First-principles data

r2SCAN meta-GGA predicts that Mg5CdSe6 (Cm) has a unit cell volume (Z = 2) of 640.5 Å³.
HSE06 hybrid DFT gives BaAgBiSe3 (P21/m) a conventional cell volume of 350.5 Å³, a number of atoms in the cell of 12 and a volume per atom of 29.21 Å³.
SevenNet-0 (machine-learned potential) gives Co6Zn3Si2Ge (Cmmm) a cell volume (Z = 2) of 277.1 Å³.
DFT (PBEsol) gives Co2SiSnZn2 (Amm2, no. 38) a volume of the conventional unit cell of 179.4 Å³ and a number of atoms in the cell of 12.